1. titanium tungsten nickel silicide (TiWNi2Si2) in No. 11, (010) slab, slab thickness = 9.0 Å: LDA vacuum work function 4.9 eV